{"compound": "tetragonal BaTiO3", "space_group": "P4mm", "method": "RPBE", "volume of the conventional unit cell [Å³]": 69.80, "number of atoms in the cell": 5, "volume per atom [Å³]": 13.96}
{"compound": "MgLi2F4", "space_group": "Fd-3m, cubic", "method": "DFT (r2SCAN)", "volume of the conventional unit cell (56 atoms) [Å³]": 560.0}
{"compound": "SnCa2Te3", "space_group": "Immm, orthorhombic", "method": "DFT (LDA)", "volume of the conventional unit cell [Å³]": 368.1, "number of atoms in the cell": 12}
{"compound": "Bi3Ag4Mg4Sb", "space_group": "I4mm, tetragonal", "method": "MACE-MPA-0 (machine-learned potential)", "volume of the conventional unit cell (Z = 2) [Å³]": 565.3}
{"compound": "MoCr2Ir5", "space_group": "Fmm2", "method": "DFT (r2SCAN)", "volume of the conventional unit cell (Z = 4) [Å³]": 448.0}
{"compound": "In3Rh4Sc", "space_group": "Im-3m, cubic", "method": "DFT (r2SCAN)", "volume of the conventional unit cell [Å³]": 262.2, "number of atoms in the cell": 16}
{"compound": "RbMgAsCl6", "space_group": "P312", "method": "PET-OMAD-S (machine-learned potential)", "volume of the conventional unit cell (9 atoms) [Å³]": 264.4, "volume per atom [Å³]": 29.38}
{"compound": "NiFe8Nb3", "space_group": "R3m, rhombohedral", "method": "DFT (r2SCAN)", "volume of the conventional unit cell (hexagonal axes, Z = 3) [Å³]": 470.5}
{"compound": "NiNbMo2", "space_group": "Fm-3m", "method": "MACE-MPA-0 (machine-learned potential)", "volume of the conventional unit cell [Å³]": 240.8, "number of atoms in the cell": 16}
{"compound": "Ta5Pt3Si8", "space_group": "Pm", "method": "DFT (r2SCAN)", "volume of the conventional unit cell (Z = 1) [Å³]": 241.3}
{"compound": "Sc2SSeH2", "space_group": "P-3m1, trigonal", "method": "SCAN", "volume of the conventional unit cell [Å³]": 79.73, "number of formula units Z": 1}
{"compound": "La2MgSiO6", "space_group": "R-3, rhombohedral", "method": "PET-OMat-S (machine-learned potential)", "volume of the conventional unit cell (hexagonal axes, Z = 3) [Å³]": 339.9, "volume per atom [Å³]": 11.33}
{"compound": "CuRh2V", "space_group": "Ama2, orthorhombic", "method": "DFT (PBEsol)", "volume of the conventional unit cell [Å³]": 204.6, "number of formula units Z": 4}
{"compound": "In3Ga2AlP6", "space_group": "C222", "method": "PET-OMAD-S (machine-learned potential)", "volume of the conventional unit cell [Å³]": 544.9, "number of atoms in the cell": 24}
{"compound": "Ca2MgIn6", "space_group": "P-3m1", "method": "DFT (r2SCAN)", "volume of the conventional unit cell (Z = 1) [Å³]": 237.8}
{"compound": "Sc2Mg2Ru", "space_group": "I4/mmm", "method": "DFT (r2SCAN)", "volume of the conventional unit cell [Å³]": 206.2, "number of formula units Z": 2, "volume per atom [Å³]": 20.62}